Calculated properties

[DFT-PBE] LiLa2RuO6 [#14] (remark: not the ground state): magnetic moment = 3.00 μB/formula unit
[DFT-HSE06] LiVF3 [R-3]: magnetic moment = 0.00 μB/formula unit
[DFT-PBE] ThCr2Si2-type BaCo2As2 (remark: other calculations of this phase find no net moment): magnetic moment = 1.01 μB/formula unit
[DFT-r2SCAN] KTiTe2 [#187] (remark: the magnetic order is undecided): magnetic moment = 0.00 μB/formula unit
[DFT-PBEsol] NiZr4N5 [I4/m] (remark: another spin order may be lower): magnetic moment = 1.26 μB/formula unit
[DFT-HSE06] CaAl2Se4 [#70]: magnetic moment = 0.00 μB/formula unit
[DFT-r2SCAN] AgCuI2 [#122]: magnetic moment = 0.00 μB/formula unit
[DFT-PBE] Co3Pd5Ni2 [#156] (remark: another spin order may be lower): magnetic moment = 8.42 μB/formula unit
[AM05] LaFeS3 [#221] (remark: another spin order may be lower): magnetic moment = 2.63 μB/formula unit
[r2SCAN+U] Cs3NiCl5 [#11]: magnetic moment = 0.00 μB/formula unit
[DFT-r2SCAN] Zr2Cr3Si5 [#15]: magnetic moment = 0.00 μB/formula unit
[r2SCAN+U+rVV10] molybdenum oxide dibromide [#71]: magnetic moment = 0.00 μB/formula unit
[DFT-r2SCAN] GdCo [#141]: magnetic moment = 0.00 μB/formula unit
[DFT-r2SCAN] Ca3Ni8Ag [R3m]: magnetic moment = 2.48 μB/formula unit
[DFT-r2SCAN] Ta2VB2 [#127]: magnetic moment = 0.00 μB/formula unit
[DFT-r2SCAN] Na5Pb [#12]: magnetic moment = 0.00 μB/formula unit
[DFT-r2SCAN] KNb8O14 [#194]: magnetic moment = 0.00 μB/formula unit
[r2SCANh] NaLiO [#139]: magnetic moment = 0.00 μB/formula unit
[r2SCAN+U] NaV4O8 [#14] (remark: the magnetic order is undecided): magnetic moment = 5.00 μB/formula unit
[r2SCAN+rVV10] EuCuGa2 [#63]: magnetic moment = 0.00 μB/formula unit
[r2SCAN+rVV10] Na2TlHgCl6 [R3]: magnetic moment = 0.00 μB/formula unit
[r2SCAN+U] MgTi(PO4)2 [#26]: magnetic moment = 0.00 μB/formula unit
[DFT-r2SCAN] Fe9Rh7 [Pm-3m]: magnetic moment = 36.03 μB/formula unit
[DFT (LDA)] Y6IrO12 [#148] (remark: other calculations of this phase find no net moment): magnetic moment = 3.00 μB/formula unit
[DFT-r2SCAN] KZn2(BO3)Br2 [#155]: magnetic moment = 0.00 μB/formula unit
[r2SCAN+U] CaCrSi4O10 [#130] (remark: the magnetic order is undecided): magnetic moment = 0.00 μB/formula unit
[HISS] Co3Ni3Sn2 [Pm] (remark: another spin order may be lower): magnetic moment = 5.70 μB/formula unit
[DFT-PBE] Cs4TlMnS4 [#23]: magnetic moment = 4.0 μB/formula unit
[DFT-r2SCAN] V5IrBe2 [#115]: magnetic moment = 1.06 μB/formula unit
[MS2] KLaRu2O6 [#123] (remark: another spin order may be lower): magnetic moment = 3.31 μB/formula unit
[PBE+U] BaAgVF7 [#5] (remark: another spin order may be lower): magnetic moment = 1.0 μB/formula unit
[r2SCAN+U] PbCu2O4 [#88]: magnetic moment = 0.00 μB/formula unit